We ran WC on VPdPt (Pmmm) (1 + 1 superlattice) and found that its DOS within ~0.4 eV of EF is 0.782 states/eV per atom. We ran r2SCAN+rVV10 on Ba5InI4 (I4/m) and found that its occupation n_5p per Ba atom is 6.0, its occupied Ba 5p band center relative to the Fermi level is -14.88 eV, its occupation n_5s per In atom is 1.6, its occupied In 5s band center relative to the Fermi level is -4.60 eV, its occupation n_5p per In atom is 3.9 and its occupied In 5p band center relative to the Fermi level is -0.56 eV.